Simulation summary

According to DFT (r2SCAN), Mn2CoIn (space group Imm2) has a C44 of 33.9 GPa, a C55 of 110 GPa and a C66 of 105 GPa.
According to DFT (r2SCAN), orthorhombic Mo<sub>2</sub>Ca<sub>3</sub>Ba<sub>3</sub>N<sub>8</sub> (space group P2<sub>1</sub>2<sub>1</sub>2<sub>1</sub>, #19) has a C11 of 130 GPa, a C12 of 36.9 GPa, a C13 of 33.5 GPa, a C22 of 134 GPa, a C23 of 42.3 GPa and a C33 of 121 GPa.